## orthorhombic Sr2OIBr [Ima2], +1.5% biaxial strain parallel to (100), zero out-of-plane strain
r²SCAN results
mean nearest-neighbor separation: 2.742 Å
shortest bond length from Br to its first coordination sphere: 3.179 Å
longest Br bond length in the first coordination shell: 3.237 Å